First-principles data

When BiZnSr2As [Cmc21] (evaluated at temperature T = 600 K) is calculated with r2SCAN+rVV10, the κph is 0.75 W/m·K, the lattice thermal conductivity κl in the absence of isotopic disorder is 0.75 W/m·K, the κL at 100 nm grain size is 0.63 W/m·K, the phonon thermal diffusivity is 0.55 mm²/s, the isochoric volumetric heat capacity is 1.35 MJ/(m³ K) and the anharmonic linewidth/frequency (heat-capacity-weighted, %) is 4.4.
We ran r²SCAN on a (203) slab of Zr4YO9 [P1] (outermost layer Zr2O4, subsurface YZrO3 and, on the other side, outermost layer ZrO, subsurface O) and found that its surface energy averaged over both terminations is 1.36 J/m2 and its directionally averaged mean tensile surface stress f is 1.0 N/m.
When Ag2ZnSnS4 (103) (I-42m) contacted by AuZn (110) (Pm-3m) is calculated with r2SCAN+rVV10 with HSE06 band edges (remark: this method failed a lab check: a barrier's change between two metals on one substrate), the ΦBn is 0.23 eV and the ΦBp is 1.10 eV.
When BeGeP2 [I-42d] is calculated with r²SCAN, the calculated smallest direct gap is 1.54 eV.
We ran r2SCAN+rVV10 on C22H27CoO6Ti [P1] and found that its compression modulus is 11 GPa.
When NbYSi [I4/mmm] is calculated with r²SCAN, the Nb–Si nearest-neighbor distance is 2.76 Å and the Y–Si nearest-neighbor distance is 2.94 Å.
We ran GGA-PBEsol on Co3Ga [Fm-3m] and found that its Drude plasma energy ħω_p in the majority-spin channel is 5.3 eV, its majority-spin density of states at the Fermi level is 0.21 per eV per atom, its e–ph coupling parameter λ_maj of majority-spin electrons is 0.21, its spin-resolved λtr for the majority channel is 0.24, its ħω_p (minority spin) is 2.1 eV and its minority-spin electronic density of states N_↓(EF) is 0.99 per eV per atom.
We ran r²SCAN on ZnMnZr2 [P4/mmm] and found that its reflectivity at 450 nm is 43 %, its reflectivity at 550 nm is 51 %, its reflectivity at 633 nm is 53 % and its reflectivity at 650 nm is 53 %.
When Ba4Se2BrCl [P2/m] is calculated with r2SCAN+rVV10, the CIELAB lightness L* is 24, the a* (CIELAB colour) is 42, the yellowness (b*) is -1 and the metric chroma C*ab is 42.
We ran r2SCAN+rVV10 on AgCe3K4S8 [R-3m] and found that its calculated VBM-to-CBM gap of the insulating spin channel is 1.06 eV.
We ran r²SCAN on NiHf2Si2 [C2/m] and found that its mean Bader charge on hafnium atoms is 1.48 e, its mean Bader charge on nickel atoms is -0.92 e and its mean Bader charge on silicon atoms is -1.02 e.
When Ru3Np2Si [R-3m] is calculated with r²SCAN, the atomic volume is 17 A^3/atom.
We ran PET-OMat-S (machine-learned potential) on a Zn-for-Au substitution in SnAuZr4C2 [P-6m2] (1 out of 4) and found that its substitution energy is 0.5 eV.
When Ba2PbNpO6 [C2/m] is calculated with r²SCAN, the electron m* (∥ b) is 2.1 m0, the electron m* at 16° relative to the a axis is 3.4 m0 and the me* at 16° from the ab-plane normal is 5.6 m0.
When a slab model of the (0001) surface of Ni6Sc2Si (with a thickness of about 11 Å, orientation given in the ordered crystal's own axes) is calculated with GGA-PBEsol, the a-axis lattice constant is 4.985 Å, the average nearest-neighbor distance ⟨dNN⟩ is 2.339 Å and the distance between the outermost atomic planes is 8.615 Å.
We ran r²SCAN on GaInCu2S4 [I-4] and found that its maximum thickness-shear electromechanical coupling coefficient k² is 0.9 %, its maximum e31,f of a clamped film is 0.22 C/m² and its maximum thin-film energy harvesting figure of merit is 0.5 GPa.